Ti4ZnC2S (P-6m2) by DFT-r2SCAN -> zz component of the S electric-field-gradient tensor in its principal axis system 2.74 ×10²¹ V/m², EFG asymmetry parameter η at the S site 0.00, magnitude of the S quadrupole coupling constant 4.60 MHz, maximum sulfur nuclear quadrupole resonance (NQR) frequency 2.30 MHz